DFT results

A Ca-on-Y substitution in cubic yttria (site 8a at 0 0 0) was studied in HSE (remark: further charges may be stable), where its (0/+) thermodynamic transition level above the valence band edge equals 0.49 eV, its (0/+) thermodynamic transition level below the conduction band edge equals 5.17 eV, its (−/0) thermodynamic transition level above the valence band edge equals 0.63 eV and its (−/0) thermodynamic transition level below the conduction band edge equals 5.03 eV. Within r²SCAN, ordered ZnGe₀.₅Si₀.₅N₂ (I-42m) is found to have a largest thickness-shear coupling k² of 0.9 %, a thin-film piezo coefficient e31f (max.) of 0.33 C/m² and a (e31,f²/ε)_max of 1.3 GPa. Within r²SCAN, Pr4N2Se3 (C2/c) is found to have a me* of 0.86 m_e. Within r²SCAN, V₁₄CrIr intermetallic (Cmmm) is found to have a mean Bader charge on vanadium atoms of 0.19 e, a mean Bader charge on chromium atoms of -0.36 e and a mean Bader charge on iridium atoms of -2.29 e. Within r2SCAN+rVV10, cubic RuAl(110) on top of chalcopyrite AgInTe₂(110) is found to have a minimum interfacial distance of 2.55 Å and an interface dipole (ID) of 0.04 eV. Within HSE, LaAgZn2 (F-43m) is found to have a bulk modulus B of 62 GPa. Within GGA-PBEsol, L12 TaIr₃ (Pm-3m) (at 6 GPa) is found to have a density of states within about 0.2 eV of the Fermi energy of 0.352 states/eV per atom and an average band velocity magnitude at EF of 6.255 10⁵ m/s. Within r²SCAN, Y₂IrPdAl₄ intermetallic (Amm2) is found to have an Im ε_inter at ħω = 0.5 eV of 48, an Im ε_inter at ħω = 0.75 eV of 35, an Im ε_inter at ħω = 1 eV of 24, an Im ε_inter at ħω = 1.25 eV of 20, an Im ε_inter at ħω = 1.5 eV of 21 and an Im ε_inter at ħω = 2 eV of 18. Within r2SCAN+rVV10, YIn₃Te₄ (yttrium indium telluride) (R-3m) is found to have an avg. Bader vol. (Y) of 16.7 Å^3, an avg. Bader vol. (In) of 25.2 Å^3 and an avg. Bader vol. (Te) of 40.2 Å^3. Within GW (G0W0@r2SCAN), ZnIn₂SnO₆ (zinc indium tin oxide) (R3) is found to have a theoretical band gap Eg of 3.3 eV. The (010) surface plane of Fe₃Ge₄ (iron germanide) (C2/m) (terminated by Fe₃Ge₄ over Fe₃Ge₄) was studied in r²SCAN, where its average surface stress (fxx + fyy)/2 (positive in tension) equals 1.2 N/m. Within GGA-PBEsol, ordered In₀.₆Al₀.₄Sb₀.₄As₀.₆ (R3m) (remark: without LO-TO splitting) is found to have a highest optical phonon frequency at Γ of 353 cm-1. Within r²SCAN, Sr₉Cu₂Zn₄O₁₄ (strontium copper zinc oxide) (C2/m) is found to have a theoretical direct band gap of 2.34 eV. LaGdZn2As2O2 (P4mm) was studied in r²SCAN, where its EFG Vzz (O) equals -1.04 ×10²¹ V/m², its electric field gradient asymmetry η at the oxygen nucleus equals 0.14, its O quadrupolar coupling constant CQ (absolute value) equals 0.645 MHz and its highest ν_NQR(O) equals 0.193 MHz. N on Sb's site in TmPtSb (F-43m) was studied in r2SCAN with HSE06 band edges (remark: further charges may be stable), where its number of unpaired electrons (q = -1) equals 1 and its number of unpaired electrons (q = -2) equals 0.00. Ti₃PN₂ (P6₃/mmc) was studied in r²SCAN, where its elastic constant C11 equals 377 GPa, its elastic constant C12 equals 109 GPa, its elastic constant C13 equals 179 GPa, its elastic constant C33 equals 399 GPa and its elastic constant C44 equals 161 GPa. An O-on-Se substitution in RbBSe₃ (P2₁/c) (site 4e at 0.04 0.69 0.86, in the growth that favours it most) was studied in r2SCAN+rVV10 with HSE06 band edges (remark: further charges may be stable), where its formation energy in the +1 charge state with the Fermi level at the valence band maximum equals 0.78 eV and its formation energy in the 0 charge state with the Fermi level at the valence band maximum equals 0.90 eV. ScSi on Si(111), with segregated Er was studied in r2SCAN with HSE06 band edges (remark: this method failed its lab check; 4f levels left out), where its n-type SBH equals 0.40 eV and its p-type SBH equals 0.72 eV. ScGa₁₁Si₃₆C₃₆N₁₂ (Cm) was studied in r²SCAN, where its volume per atom equals 11 Å3/atom. Within HSE, SrNi₂P₂ (strontium nickel phosphide) (I4/mmm) (+2.4% biaxial strain in the (110) plane) is found to have a volume per atom of 17 Å3/atom. Y₂Zr₃Zn₂ intermetallic (R3m) was studied in r²SCAN, where its formation energy from the elements equals -0.2 eV per atom. Mn2FeZn (P4/mmm) was studied in GGA-PBEsol (remark: without LO-TO splitting), where its highest optical phonon frequency at Γ equals 329 cm-1. antiperovskite Sc3InN (Pm-3m) (-2.4% uniaxial strain along [110]) was studied in HSE, where its wavenumber of the lowest-lying optical phonon at the Brillouin zone centre (negative if imaginary) equals 153.9 cm-1. Within GGA-PBEsol, potassium hydride (P6₃/mmc) is found to have a wavenumber of the lowest-lying optical phonon at the Brillouin zone centre (negative if imaginary) of 84.83 cm-1, a mean high-frequency relative permittivity of 2.868, a static refractive index n(0) averaged over directions of 1.694 and a ne − no of 0.007. Measurements on KH (cubic, Fm-3m) find a refractive index of 1.453 (at 589 nm). Within r²SCAN, Ti₂Rh₂In₃ intermetallic (R-3m) is found to have a dip position in the reflection spectrum of 410 nm and a reflectance at the dip minimum of 46 %. Au₂AgSb₂Sn (P-4m2) was studied in PET-OMat-S (machine-learned potential), where its wavenumber of the lowest-lying optical phonon at the Brillouin zone centre (negative if imaginary) equals 28.03 cm-1. Within r2SCAN+rVV10 with HSE06 band edges, a Zn monovacancy in Cd₂ZnTe₂Se (Cmc2₁) (in the growth that favours it most) (remark: further charges may be stable) is found to have a formation energy in the +3 charge state with the Fermi level at the valence band maximum of 2.02 eV, a formation energy in the 0 charge state with the Fermi level at the valence band maximum of 1.60 eV, a formation energy in the -1 charge state with the Fermi level at the valence band maximum of 1.99 eV and a formation energy in the -2 charge state with the Fermi level at the valence band maximum of 2.71 eV. ZnIn2O4 (Pnma) (at 600 K) was studied in r²SCAN, where its lattice component of thermal conductivity (κl) equals 3.1 W/mK, its lattice thermal conductivity without isotope scattering equals 3.1 W/mK, its lattice thermal conductivity including grain-boundary scattering (100 nm grains) equals 2.6 W/mK, its lattice thermal diffusivity αL equals 1.0 mm²/s, its heat capacity at constant volume (Cv) equals 3.03 MJ/(m³ K) and its heat-capacity-weighted anharmonic linewidth (% of frequency) equals 4.7. ordered CeSeBr₀.₅Cl₀.₅ (P-4m2) (+2% uniaxial strain along [001], other dimensions held) was studied in PBEsol+SOC (remark: doubtful: the average over energy may be far from the value at the Fermi level itself, and can even change the other way), where its density of states within about 0.2 eV of the Fermi energy equals 2.781 states/eV per atom. Within r2SCAN+rVV10, BaAgScSe₃ (barium silver scandium selenide) (Cmcm) is found to have a specific isochoric heat capacity cv at T = 298 K of 0.274 J/g·K. Tl2CdI2F2 (I4/mmm) was studied in r2SCAN+rVV10, where its EFG Vzz (Tl) equals 9.31 ×10²¹ V/m², its electric field gradient asymmetry η at the thallium nucleus equals 0.00, its EFG Vzz (Cd) equals -4.11 ×10²¹ V/m², its electric field gradient asymmetry η at the cadmium nucleus equals 0.00, its EFG Vzz (I) equals 22.7 ×10²¹ V/m² and its electric field gradient asymmetry η at the iodine nucleus equals 0.00. Within r2SCAN+rVV10, CsCuTiSe₃ (cesium copper titanium selenide) (P2₁/m) is found to have a hole effective mass along the b axis of 0.31 m_e, an effective hole mass along the crystallographic c axis of 1.1 m_e and a hole effective mass perpendicular to the bc plane of 38 m_e.